Computed values

[LDA+U] In2O3 (indium oxide) in #164: conventional cell volume = 59.88 Å³, number of atoms in the cell = 5
[DFT (PBE)] Nb4Mn4As7 in Fmm2: conventional cell volume = 1808 Å³, number of formula units Z = 8
[PET-OMat-S (machine-learned potential)] A15 OsMo3: conventional cell volume (Z = 2) = 124.0 Å³
[vdW-DF-C09] hcp Y in P63/mmc: conventional cell volume (2 atoms) = 62.09 Å³
[DFT (r2SCAN)] PbTe2 in Pa-3: conventional cell volume = 464.7 Å³, number of atoms in the cell = 12, volume per atom = 38.73 Å³
[DFT (LDA)] MgZn5O6 (magnesium zinc oxide) in #156: conventional cell volume = 137.4 Å³, number of formula units Z = 1, volume per atom = 11.45 Å³
[DFT (r2SCAN)] Ba3Sr5Ca2Zn2 in Imm2: conventional cell volume = 1124 Å³, number of formula units Z = 2
[PET-OMAD-S (machine-learned potential)] Zr3N4 (zirconium nitride) in #166: conventional cell volume (hexagonal axes, 21 atoms) = 252.4 Å³